K4CuAgSbBi (Cm) | PET-OMAD-S (machine-learned potential) | unit cell volume: 527.6 Å³ | number of atoms in the cell: 16 | volume per atom: 32.97 Å³
Ru<sub>7</sub>Ir intermetallic (Cmm2, #35) | GFN1-xTB (tight binding) | unit cell volume: 226.8 Å³ | number of atoms in the cell: 16 | volume per atom: 14.17 Å³
NaLi<sub>2</sub>Sb (sodium lithium antimonide) (Fm-3m, #225) | SevenNet-l3i5 (machine-learned potential) | unit cell volume (Z = 4): 320.3 Å³ | volume per atom: 20.02 Å³
rocksalt cadmium sulphide | rev-vdW-DF2 | unit cell volume (Z = 4): 163.1 Å³
Sr<sub>6</sub>Mg<sub>3</sub>ZnCu<sub>2</sub> intermetallic (Cmmm, #65) | DFT-PBEsol | unit cell volume: 726.2 Å³ | number of formula units Z: 2
ScTa2Co5B2 (P4/mbm) | DFT (r2SCAN) | unit cell volume (20 atoms): 230.8 Å³
NaC4N3 (P6322) | DFT (r2SCAN) | unit cell volume: 240.6 Å³ | number of formula units Z: 2
ScCuSi (scandium copper silicide) (P6<sub>3</sub>/mmc, #194) | DFT (r2SCAN) | unit cell volume (Z = 2): 95.34 Å³ | volume per atom: 15.89 Å³
Ba<sub>2</sub>ZnO<sub>3</sub> (barium zinc oxide) (C2/c, #15) | r²SCAN+rVV10 | unit cell volume: 825.1 Å³ | number of formula units Z: 8
ordered ZrSn<sub>0.5</sub>Ge<sub>0.5</sub>O<sub>4</sub> (Cmm2, #35) | MACE-MPA-0 (machine-learned potential) | unit cell volume: 293.3 Å³ | number of atoms in the cell: 24
Y<sub>3</sub>Pt<sub>2</sub>AuZn<sub>3</sub> intermetallic (P-62m, #189) | DFT-PBEsol | unit cell volume: 173.4 Å³ | number of formula units Z: 1
Pu<sub>2</sub>BiSb (plutonium bismuth antimonide) (P4/mmm, #123) | DFT (r2SCAN) | unit cell volume: 130.5 Å³ | number of atoms in the cell: 4
Ti6Rh7Al16 (Fm-3m) | DFT (r2SCAN) | unit cell volume (116 atoms): 1747 Å³
aluminium iodide (P2<sub>1</sub>/c, #14) | PET-MAD (a learned potential that was trained on r²SCAN), at its own relaxed structure and not DFT's | unit cell volume: 702.7 Å³ | number of formula units Z: 4 | volume per atom: 43.92 Å³
In2GaAlTe4 (C2) | DFT (r2SCAN) | unit cell volume: 541.2 Å³ | number of formula units Z: 2
Ca<sub>3</sub>MgPAsI<sub>2</sub> (Pm, #6) | HISS+SOC | unit cell volume: 236.7 Å³ | number of formula units Z: 1